According to WC, Mg5Cd3S8 [P222, #16] has a volume of the conventional unit cell of 377.2 Å³, a number of formula units Z of 1 and a volume per atom of 23.58 Å³.